Computed values

tetragonal TcRb$_2$I$_2$Cl$_4$ in I4/mmm was studied in r2SCAN+rVV10, where its quadrupole coupling size (Tc) equals 12.8 MHz, its highest NQR line (Tc) equals 2.13 MHz, its field gradient Vzz (I) equals 48.4 ×10²¹ V/m², its field gradient's asymmetry (I) equals 0.00, its quadrupole coupling size (I) equals 805 MHz and its highest NQR line (I) equals 242 MHz.